First-principles data

formula  symmetry  system  functional  remark  highest optical phonon frequency at Γ [1/cm]
pyrochlore O7Ti2Y2  -  -  HSE06  without LO-TO splitting  801
CMo  #63  under an applied pressure of 4 GPa  PET-OMAD-S (machine-learned potential)  without LO-TO splitting  571
AlBaGa2Mg  #119  -  PET-MAD-S 1.6 (machine-learned potential)  without LO-TO splitting  240
CuFe2Rh3S8  #160  -  r2SCAN  without LO-TO splitting  409